Calculated properties

According to r²SCAN, CuMg₂F₆ (P4₂/mnm, #136) has an energy above the convex hull of 25 meV atom⁻¹, a cohesive energy (E_coh) of 4.54 eV per atom and a crystallographic density Dx of 3.81 g/cc.
According to r²SCAN, CrCoGe (Pnma) has an energy above the convex hull of 0.0 meV atom⁻¹, a cohesive energy (E_coh) of 4.16 eV per atom and a crystallographic density Dx of 7.79 g/cc.
At the r2SCAN+rVV10 level, bis(thiourea) cadmium thiocyanate (P1̄, #2) shows an energy above the convex hull of 86 meV atom⁻¹, a cohesive energy (E_coh) of 4.18 eV per atom and a crystallographic density Dx of 2.19 g/cc.
At the r²SCAN level, AgGaAl₄S₈ (P4̄2m, #111) shows an energy above the convex hull of 16 meV atom⁻¹, a cohesive energy (E_coh) of 4.18 eV per atom and a crystallographic density Dx of 2.96 g/cc.